DFT (PBEsol) gives Pb3Zn2S4Se (R3m) a volume of 22 Å³/atom.
r2SCAN meta-GGA gives LaMg2Al (Cmcm) an absorption of a small sphere in water (400 to 700 nm) of 16 μm²/μm³ and an absorption of a small sphere in water (700 to 1350 nm) of 3.3 μm²/μm³.
Boltzmann equation in PET-MAD, on a structure that the potential relaxed and DFT didn't predicts that LaZnAlC2 (P3m1) (temperature: 300) has a mean lattice thermal conductivity at 300 K by the Boltzmann equation in a learned potential of 9.77 W/(m K), a lattice thermal conductivity in its best direction at 300 K by the Boltzmann equation in a learned potential of 10.55 W/(m K), a lattice thermal conductivity in its worst direction at 300 K by the Boltzmann equation in a learned potential of 8.23 W/(m K), a ratio of the best direction's lattice thermal conductivity to the worst's at 300 K by the Boltzmann equation in a learned potential of 1.28, a mean lattice thermal conductivity with one isotope of each element at 300 K by the Boltzmann equation in a learned potential of 10.02 W/(m K) and a mean width of the phonons, as a share of their frequency, at 300 K by the Boltzmann equation in a learned potential of 1.57 %.
r²SCAN+U gives NaLi3CoTeO6 (C2) an elastic constant (C44) of 39.3 GPa, an elastic constant (C55) of 46.8 GPa, an elastic constant (C66) of 66.7 GPa, an elastic constant (C15) of 15.0 GPa, an elastic constant (C25) of -14.7 GPa and an elastic constant (C35) of 0.1 GPa.